[r2SCAN with HSE06 band edges] orthorhombic GaLaOS₂ (Pbcm), Zr-for-La substitution: unpaired electrons (charge +1) = 0.00, unpaired electrons (charge 0) = 1, unpaired electrons (charge -1) = 2
[r2SCAN with HSE06 band edges] alpha-tellurium dioxide (P4₁2₁2), Sn-for-Te substitution (remark: further charges may be stable): unpaired electrons (charge 0) = 0.00, unpaired electrons (charge -1) = 1, unpaired electrons (charge -2) = 0.00
[r2SCAN with HSE06 band edges] orthorhombic Ba₃F₁₀Hf (Cmcm), interstitial Hf: unpaired electrons (charge +4) = 0.00, unpaired electrons (charge +2) = 0.00, unpaired electrons (charge +1) = 1, unpaired electrons (charge 0) = 0.00, unpaired electrons (charge -1) = 1
[r2SCAN with HSE06 band edges] tetragonal indium sulfide, Zn-for-In substitution, site 8e at 0 0.25 0.2: unpaired electrons (charge +2) = 1, unpaired electrons (charge +1) = 0.00, unpaired electrons (charge 0) = 1, unpaired electrons (charge -1) = 0.00
[r2SCAN with HSE06 band edges] orthorhombic BaO₃Sr₂ (Immm), Li-for-Sr substitution (remark: further charges may be stable): unpaired electrons (charge 0) = 1, unpaired electrons (charge -1) = 0.00
[r2SCAN with HSE06 band edges] tetragonal AlGaP₂ (I4̄2d), antisite P on the Al sublattice: unpaired electrons (charge +2) = 0.00, unpaired electrons (charge +1) = 1, unpaired electrons (charge 0) = 0.00, unpaired electrons (charge -1) = 1
[r2SCAN with HSE06 band edges] monoclinic Cu₂MgSe₃SiTe (Cm), vacant Te site (remark: further charges may be stable): unpaired electrons (charge +2) = 0.00, unpaired electrons (charge +1) = 1, unpaired electrons (charge 0) = 0.00
[r2SCAN with HSE06 band edges] trigonal BaGaHSn (P3m1), vacant H site: unpaired electrons (charge +1) = 0.00, unpaired electrons (charge 0) = 1, unpaired electrons (charge -1) = 0.00
[r2SCAN with HSE06 band edges] 6H-zinc sulfide (P6₃mc), vacant S site, site 2b at 1/3 2/3 0.29: unpaired electrons (charge +2) = 0.00, unpaired electrons (charge 0) = 0.00, unpaired electrons (charge -1) = 1, unpaired electrons (charge -2) = 0.00
[r2SCAN with HSE06 band edges] kyawthuite (BiSbO4) (C2/c), F on O's site, site 8f at 0.1 0.09 0.96: unpaired electrons (charge +1) = 0.00, unpaired electrons (charge 0) = 1, unpaired electrons (charge -1) = 0.00
[r2SCAN+rVV10 with HSE06 band edges] tetragonal AgAsIn₂S₂ (I4̄m2), N-for-S substitution (remark: further charges may be stable): unpaired electrons (charge 0) = 1, unpaired electrons (charge -1) = 0.00
[r2SCAN with HSE06 band edges] tetragonal AgAlCd₂S₄ (I4̄2m), antisite Cd on the Al sublattice (remark: further charges may be stable): unpaired electrons (charge 0) = 1, unpaired electrons (charge -1) = 0.00
[r2SCAN with HSE06 band edges] SrCuScSe2S (Cmcm), Se vacancy (remark: further charges may be stable): unpaired electrons (charge +2) = 0.00, unpaired electrons (charge +1) = 1, unpaired electrons (charge 0) = 0.00
[r2SCAN with HSE06 band edges] wurtzite beryllium oxide (P6₃mc), interstitial Be (remark: further charges may be stable): unpaired electrons (charge +2) = 0.00, unpaired electrons (charge +1) = 1, unpaired electrons (charge 0) = 0.00